Simulation summary

## monoclinic Mn₃KCs₂F₁₂ (C2/c)
r2SCAN+U results
electrons per atom (filled shells, F 2p): 5.7
band centre from the valence band top (filled shells, F 2p): -3.70 eV

## hexagonal Sn₂Pd₃Ba (P6mm)
r2SCAN meta-GGA results
calculated band gap: 0.00 eV

## orthorhombic WGe₂ (Cmcm)
DFT (PBEsol) results
volume: 15.2 Å³/atom

## (100)-oriented tetragonal SnZnAu₂Sr surface (I4̄m2), 4.4 Å thin film
r2SCAN meta-GGA results
density of states within about 0.2 eV of the Fermi level: 0.742 states/eV per atom

## forsterite (Mg2SiO4) (Pnma)
DFT-LDA results
bulk modulus: 137 GPa
measured: bulk modulus 130 GPa (olivine, Voigt-Reuss-Hill average)

## tetragonal MgAs₂ (I4₁22)
r2SCAN meta-GGA results
remark: signs depend on the cell's orientation
Pockels coefficient (r41): -0.43 pm/V

## hexagonal Ba₂Li₂SbAs (P6̄m2), C_Sb
r2SCAN+rVV10 with HSE06 band edges results
transition level above valence band (+1/0): 0.19 eV
transition level below conduction band (+1/0): 1.15 eV
transition level above valence band (0/-1): 0.68 eV
transition level below conduction band (0/-1): 0.66 eV

## tetragonal MgRb₄H₆ (P4/mnc)
r2SCAN meta-GGA results
electron mass (in the ab plane): 0.54 m_e
electron mass (along c): 0.49 m_e

## monoclinic Mo₄InK₅O₁₆ (C2/c)
r2SCAN meta-GGA results
energy above hull: 0.0 meV/atom
cohesive energy: 5.10 eV/atom
density: 3.72 g/cm³

## tetragonal Mn₄WTi₅ (P4/mmm), external pressure of 16 GPa
MACE-MPA-0 (machine-learned potential) results
volume: 12.8 Å³/atom

## In2Ga2AsP3 (P3m1)
r2SCAN meta-GGA results
lowest optical phonon at the zone centre (negative if imaginary): 44.06 cm⁻¹

## trigonal TaUPbS₆ (P3̄1c)
r2SCAN+rVV10 results
energy above hull: 51 meV/atom
cohesive energy: 5.12 eV/atom
density: 6.00 g/cm³
formation energy with spin-orbit coupling: -1.113 eV/atom

## tetragonal LuBaTe₂Br (P4/mmm)
r2SCAN meta-GGA results
volume: 36.9 Å³/atom

## cubic Au₃Tm₃Sb₄ (I4̄3d), evaluated at temperature T = 600 K
r2SCAN meta-GGA results
cubic forces at classical thermal displacements percent of harmonic: 28
four phonon percent of heat carrying phonons scattering: 10
tunnelling percent of conductivity: 21

## Na2InAlTe4 (I-4)
DFT (PBEsol) results
remark: without LO-TO splitting
highest zone-center phonon frequency: 318 cm-1

## triclinic PtSi₃As₂ (P1), n-type carriers
r2SCAN + SOC results
remark: The undoped crystal's own electrons and holes change the coefficient by 10 μV/K or more up to 10¹⁸ per cm³ at 600 K and up to 10¹⁹ at 900 K, and the second set's often at heavier doping and lower temperature too. Those values hang on the gap, and on giving electrons and holes the same relaxation time. r2SCAN usually makes a gap too narrow. HSE06 gives these bands a gap of 0.76 eV
Seebeck coefficient at 300 K (doping 1e+18 per cm³): -372 μV/K
Seebeck coefficient at 300 K (doping 1e+19 per cm³): -191 μV/K
Seebeck coefficient at 300 K (doping 1e+20 per cm³): -105 μV/K
Seebeck coefficient at 300 K (doping 1e+21 per cm³): -28 μV/K

## orthorhombic Bi₂PtSr (Cmmm)
r2SCAN+rVV10 results
plasma frequency: 2.93 eV
rms Fermi velocity: 7.32 ×10⁵ m/s
resistivity times mean free path: 45.6 ×10⁻¹⁶ Ω m²
lowest plasma frequency: 2.66 eV
highest plasma frequency: 3.35 eV
resistivity times mean free path along best axis: 37.0 ×10⁻¹⁶ Ω m²

## monoclinic Mg₅CaS₆ (C2/m)
r2SCAN meta-GGA results
strongest infrared line: 210 cm-1
strongest infrared line's intensity: 1452 km/mol
total infrared intensity: 6593 km/mol
highest polar longitudinal frequency: 406 cm-1

## tetragonal In₅Ru₄Fe (P4/mmm)
DFT (PBEsol) results
density of states within about 0.2 eV of the Fermi level: 1.116 states/eV per atom
spin polarisation near the Fermi level: -27.51 %
largest spin moment on one atom: 2.178 μB

## rhombohedral TaCuF₆ (R3̄)
r2SCAN+rVV10 results
net magnetic moment: 0.00 μB/atom

## hexagonal Al₂CuRh (P6₃mc)
HSE06 hybrid DFT results
lowest optical phonon at the zone centre (negative if imaginary): 77.33 cm⁻¹

## monoclinic SnCaNa₂STe₃ (Cm)
DFT (PBEsol) results
lowest optical phonon at the zone centre (negative if imaginary): 28.07 cm⁻¹

## hexagonal RhAgS₂ (P6₃/mmc)
r2SCAN shifted to the HSE06 gap results
calculated onset above band gap: 0.36 eV
onset of direct absorption at 10 per μm: 2.18 eV
efficiency of an ideal solar cell 0.5 μm thick by direct absorption: 18.0 %

## monoclinic MnGeCl₄ (C2/m)
HSE06 hybrid DFT results
hole mass (harmonic mean over directions): 1.548 m_e
largest spin moment on one atom: 4.613 μB

## trigonal SbI₃, O_I, in equilibrium with the host's decomposition products
r2SCAN+rVV10 with HSE06 band edges results
remark: further charges may be stable
formation energy with Fermi level at valence band top (charge -1): 1.95 eV

## cubic InAuTi (F4̄3m)
r2SCAN meta-GGA results
density: 9.60 g/cm³
energy above competing phases: 4 meV/atom
cohesive energy: 3.89 eV/atom

## monoclinic Sn₂AgYSe₄ (P2/m), n-type carriers
HSE06 + SOC results
highest power factor over relaxation time (with a coefficient of at least 100 microvolt per K, 300 K): 13 ×10¹⁰ W/(m K² s)

## tetragonal SnRhIrHf (I4̄m2)
DFT (PBEsol) results
elastic Debye temperature: 300.1 K

## monoclinic Tc₂Zr₂C₃ (C2/m)
DFT (PBEsol) results
shear modulus: 140 GPa
Young's modulus: 350 GPa

## triclinic RhFeCa₂O₆ (P1̄)
r2SCAN+U results
states at the Fermi level: 0.32 per eV per atom

## Ca2Ni2Sn3 (C2/m)
r2SCAN meta-GGA results
electrons per atom (filled shells, Ni 3d): 9.0
band centre from the Fermi level (filled shells, Ni 3d): -1.82 eV
electrons per atom (filled shells, Sn 5s): 1.5
band centre from the Fermi level (filled shells, Sn 5s): -7.68 eV
electrons per atom (filled shells, Sn 5p): 3.2
band centre from the Fermi level (filled shells, Sn 5p): -3.11 eV

## hexagonal Pt₃Th₇ (P6₃mc)
r2SCAN meta-GGA results
remark: metallic, and in good metals electrons carry most of the heat
bulk over shear modulus: 3.01
longitudinal sound speed: 3.04 km/s
transverse sound speed: 1.46 km/s
mean sound speed: 1.64 km/s
Debye temperature: 160 K
minimum lattice thermal conductivity: 0.36 W/(m K)